Calculated properties

rhombohedral CsRhSe₂ (space group R3̄m, #166)
functional: r²SCAN
volume of the unit cell (hexagonal axes, 12 atoms): 306.5 Å³

tetragonal Mn₂PtPd₅ (space group P4/mmm, #123)
functional: PET-OMat-S (machine-learned potential)
volume of the unit cell: 120.4 Å³
number of atoms in the cell: 8